formula & space group & functional & result \\
\hline
YPd$_6$O$_8$ & #225 & DFT (r2SCAN) & imaginary part of the dielectric constant due to interband transitions at 3 eV 9.8; imaginary part of the dielectric constant due to interband transitions at 5 eV 4.7 \\
La2Ag4Al5 & Immm & DFT (r2SCAN) & imaginary part of the dielectric constant due to interband transitions at 0.5 eV 50; imaginary part of the dielectric constant due to interband transitions at 0.75 eV 48; imaginary part of the dielectric constant due to interband transitions at 1 eV 45; imaginary part of the dielectric constant due to interband transitions at 1.25 eV 34; imaginary part of the dielectric constant due to interband transitions at 1.5 eV 24; imaginary part of the dielectric constant due to interband transitions at 2 eV 22 \\
Sr$_3$Ga$_2$Ge$_3$ & #63 & DFT (r2SCAN) & imaginary part of the dielectric constant due to interband transitions at 3 eV 20; imaginary part of the dielectric constant due to interband transitions at 5 eV 6.2 \\
NbAu & P4/mmm & DFT (r2SCAN) & imaginary part of the dielectric constant due to interband transitions at 3 eV 14; imaginary part of the dielectric constant due to interband transitions at 5 eV 7.6 \\
Y$_2$Zn$_{16}$Al & #160 & DFT (r2SCAN) & imaginary part of the dielectric constant due to interband transitions at 0.5 eV 60; imaginary part of the dielectric constant due to interband transitions at 0.75 eV 56; imaginary part of the dielectric constant due to interband transitions at 1 eV 47; imaginary part of the dielectric constant due to interband transitions at 1.25 eV 33; imaginary part of the dielectric constant due to interband transitions at 1.5 eV 34; imaginary part of the dielectric constant due to interband transitions at 2 eV 34 \\
SrCaAg$_2$ & #38 & DFT (r2SCAN) & imaginary part of the dielectric constant due to interband transitions at 3 eV 3.1; imaginary part of the dielectric constant due to interband transitions at 5 eV 2.6 \\
CaYGa & #62 & DFT (r2SCAN) & imaginary part of the dielectric constant due to interband transitions at 3 eV 11; imaginary part of the dielectric constant due to interband transitions at 5 eV 4.9 \\
Fe$_3$Rh$_4$Al & #47 & DFT (r2SCAN) & imaginary part of the dielectric constant due to interband transitions at 0.5 eV 36; imaginary part of the dielectric constant due to interband transitions at 0.75 eV 21; imaginary part of the dielectric constant due to interband transitions at 1 eV 21; imaginary part of the dielectric constant due to interband transitions at 1.25 eV 24; imaginary part of the dielectric constant due to interband transitions at 1.5 eV 26; imaginary part of the dielectric constant due to interband transitions at 2 eV 27 \\
Pd$_5$Cu$_6$Au & #65 & DFT (r2SCAN) & imaginary part of the dielectric constant due to interband transitions at 3 eV 9.7; imaginary part of the dielectric constant due to interband transitions at 5 eV 5.9 \\
Hf6CuP2 & P-62m & DFT (r2SCAN) & imaginary part of the dielectric constant due to interband transitions at 3 eV 14; imaginary part of the dielectric constant due to interband transitions at 5 eV 13 \\
Ca$_2$MgZn$_2$ & #71 & DFT (r2SCAN) & imaginary part of the dielectric constant due to interband transitions at 3 eV 4.1; imaginary part of the dielectric constant due to interband transitions at 5 eV 3.4 \\
SrIn$_3$Ga & #107 & DFT (r2SCAN) & imaginary part of the dielectric constant due to interband transitions at 0.5 eV 58; imaginary part of the dielectric constant due to interband transitions at 0.75 eV 21; imaginary part of the dielectric constant due to interband transitions at 1 eV 18; imaginary part of the dielectric constant due to interband transitions at 1.25 eV 25; imaginary part of the dielectric constant due to interband transitions at 1.5 eV 33; imaginary part of the dielectric constant due to interband transitions at 2 eV 28 \\
Sc$_4$Ge$_3$ & #220 & DFT (r2SCAN) & imaginary part of the dielectric constant due to interband transitions at 0.5 eV 20; imaginary part of the dielectric constant due to interband transitions at 0.75 eV 23; imaginary part of the dielectric constant due to interband transitions at 1 eV 36; imaginary part of the dielectric constant due to interband transitions at 1.25 eV 35; imaginary part of the dielectric constant due to interband transitions at 1.5 eV 23; imaginary part of the dielectric constant due to interband transitions at 2 eV 18 \\